LDA run on Al₄GaN₂As₃ (space group I4̄m2, #119) finished: formation enthalpy = -0.6 eV per atom
r2SCAN+rVV10 run on C₁₀H₂₀N₂O₆ (space group P2₁/c, #14) finished: formation enthalpy = -0.4 eV per atom
PBEsol run on BaSrLa2N2O2 (space group R3m), R3m order with 30% unlike pairs finished: formation enthalpy = -2.0 eV per atom
HSE06 run on NbPtLaO₆ (space group P2₁/c, #14) finished: formation enthalpy = -2.3 eV per atom